According to evGW0@r2SCAN, beta-GaS (P63/mmc) has a theoretical Eg of 2.73 eV. In the lab, it shows a band gap of 2.4 eV (approximate).

According to r2SCAN+rVV10, Cd2Zn2TeSe3 (C2) (300 K) has a κL ∥ a (within one 100 nm grain) of 2.3 W/m-K, an intragranular κ_lat along the b axis (grain size 100 nm) of 2.5 W/m-K and a lattice contribution to the thermal conductivity along c within one grain of size 100 nm of 2.5 W/m-K.

According to r2SCAN+rVV10 with HSE06 band edges, an Ar(100)/CaSb2O6(10-12) heterostructure has a valence band step from the substrate to the film of -2.33 eV and a conduction band step from the substrate to the film of 3.28 eV.

At the r2SCAN+rVV10 level, Sc2SnTe (I41/amd) shows a nearest-neighbour Sc–Sn distance of 2.89 Å and a nearest-neighbour Sc–Te distance of 2.93 Å.

According to r2SCAN and r2SCAN+rVV10, NH4NaPO3F·H2O (Pc) has a static k value of 5.2.

At the r2SCAN with HSE06's shift level, amorphous Ta0.62Ba0.15Zr0.13Ge0.1O2.16 (remark: a learned potential made the glass) shows a theoretical Eg (Tauc) of 4.792 eV and a refractive index at a wavelength of 633 nm of 2.022.

At the r2SCAN+rVV10 level, K3Pb2PaS6 (C2/m) shows a highest lattice vibrational frequency of 324 cm-1, a first moment of the normalized phonon density of states of 149 cm-1, an equivalent Debye temperature for the first phonon frequency moment of 286 K, a width of the widest forbidden frequency range between phonon bands of 14 cm-1, a ZPE of 27.7 meV per atom and a constant-volume specific heat capacity at 298 K of 0.297 J/(g K).

At the DFT-r2SCAN level, RhPS (P213) shows a largest linear electro-optic coefficient of 0.10 pm/V, a max. electro-optic FOM (n³r) of 6.06 pm/V, a maximum electro-optic figure of merit n³r/ε (ε along the field) of 0.33 pm/V and a refraction index of 3.955.